Computed values

r2SCAN+rVV10 run on BiSe2Sn (#166) finished: unit-cell volume (hexagonal axes) = 324.8 Å³, number of formula units Z = 3
PBEsol run on SrCaTe4 (P4/nbm) finished: unit-cell volume = 379.4 Å³, number of atoms in the cell = 12, volume per atom = 31.61 Å³
r2SCAN run on Cr2H13Zr5 (#119) finished: unit cell volume = 356.0 Å³, number of atoms in the cell = 40
PBE run on PdSSe (#198) finished: cell volume V (Z = 4) = 228.6 Å³
r2SCAN run on B10CoLa2 (#55) finished: unit cell volume = 270.4 Å³, number of formula units Z = 2
r2SCAN+U+rVV10 run on BaHO2V (#123) finished: cell volume = 61.95 Å³, number of atoms in the cell = 5
PBEsol run on AlGaP2Se4Te4 (#1) finished: unit cell volume = 338.9 Å³, number of formula units Z = 1
PET-OMat-S (machine-learned potential) run on C3Hf3N3Nb2Zr (#6) finished: unit cell volume (12 atoms) = 142.6 Å³